DFT results

Within r2SCAN, Ca2YScS4 (space group P2/m) is found to have a volume-specific absorption cross-section σ_abs/V of a small sphere in H₂O (400–700 nm) of 18 μm²/μm³ and a volume-specific absorption cross-section σ_abs/V of a small sphere in H₂O (700–1350 nm) of 29 μm²/μm³. orthorhombic EuF3 was studied in BLYP, where its E_form equals -3.74 eV per atom. Experimentally, EuF3 (Pnma) has a formation enthalpy of -1620 kJ/mol (orthorhombic). Within r2SCAN+U+rVV10, Cs2MnAuCl6 (space group I4/mmm) is found to have a spontaneous magnetization of 0.17 T. Zr substituting for Co in fct CoPt (1/16 substitution) was studied in HSE06, where its D(E) averaged from about 0.4 eV below to about 0.4 eV above E_F equals 0.337 states/eV per atom, its spin polarization ratio near the Fermi energy equals -32.22 %, its net μ_spin per cell equals 36.71 Bohr magnetons and its largest on-site spin moment equals 2.452 Bohr magnetons. Within HSE06, CaIn2Ga2(100) (space group I4/mmm) (4.6 Å thin film) is found to have an electron work function of 4.08 eV. Within r2SCAN, the (0001) surface of Li2Ca3Zn2P4 (space group P-3m1) (remark: on (0001), next to P and Zn) is found to have a ΔE‡_diss from H2(g) (r²SCAN) of 0.888 eV, an E_ads(dissociated H2, adjacent fragments, r2SCAN) of 0.68 eV and a r2SCAN transition-state energy for H2 dissociation of 0.89 eV. ZnAl2S4(110) [Fd-3m] on an InP(110) [F-43m] substrate was studied in r2SCAN+rVV10 with HSE06 band edges, where its hole barrier from ZnAl2S4 into InP equals -1.61 eV and its electron barrier from InP into ZnAl2S4 equals 0.420 eV. MgHf5Ru6 (space group Immm) was studied in r2SCAN, where its theoretical E_g^SOC equals 0.00 eV. Within HLE16, AgIn2AlF6 (space group Fm-3m) is found to have a directionally averaged hole effective mass (harmonic mean) of 3.221 m₀. Within r2SCAN, Cs4PbMg3F12 (space group R-3m) is found to have a DOS effective mass m_d* of the conduction band of 1.2 m₀, an effective density of states in the conduction band at room temperature of 3.2e+19 cm⁻³, a spacing of the two lowest CBs of 0.35 eV, an effective mass (holes) of 5.7 m₀, a DOS effective mass m*_DOS (holes) of 10 m₀ and a 300 K effective density of valence-band states N_V of 8e+20 cm⁻³. Within r2SCAN + SOC, Sr3ScP3 (space group P21/c) is found to have a VB spin splitting of 0.00 meV, a VB spin-splitting coefficient α of 0.00 eV Å, a SOC-induced conduction-band spin splitting of 0.00 meV and a conduction-band spin-splitting coefficient α of 0.00 eV Å. Within optB88-vdW, CuZnBi (space group F-43m) (remark: without LO-TO splitting) is found to have an ω_max(Γ) of 142 1/cm.